DFT results

Calculations on Sr3AlO4F (I4/mcm) with r2SCAN yield a unit cell volume (36 atoms) of 509.0 Å³ and a volume per atom of 14.14 Å³.